r2SCAN+rVV10 predicts that C6H8ClNO3 (P21/c) has a hole mass (at 2° from a) of 12 m_e.
r2SCAN+rVV10 predicts that triclinic C₉H₇N₃OS (P-1, No. 2) has a hole mass (at 23° from [101]) of 6.0 m_e, a hole mass (at 11° from [1−1−1]) of 7.0 m_e and a hole mass (at 26° from the normal to the ac plane) of 12 m_e.